Calculated properties

According to r2SCAN+U, with Eu²⁺ and U = 5 eV, NaEuPO4 (I-4, no. 82) has a lowest empty 4f level in r2SCAN+U of 12.4 eV and a position of the highest occupied 4f level (r2SCAN+U) of 1.7 eV.
At the r2SCAN+U, with Eu²⁺ and U = 5 eV level, Eu2(PO4)Cl (R3m) shows a lowest empty 4f level in r2SCAN+U of 12.6 eV and a position of the highest occupied 4f level (r2SCAN+U) of 2.1 eV.